Compound, Space group, Method, Result
HfZrNb2Se8, "P2/m, #10", r2SCAN+D3(BJ), unit cell volume 280.7 Å³; number of formula units Z 1
PbSb2O6-type calcium metaantimonate, -, r2SCAN meta-GGA, unit cell volume 120.5 Å³; number of atoms in the cell 9
ThAsSe, P4/nmm, r2SCAN meta-GGA, unit cell volume (Z = 2) 146.6 Å³
L12 Pd3Fe, -, DFT (PBE), unit cell volume (Z = 1) 58.85 Å³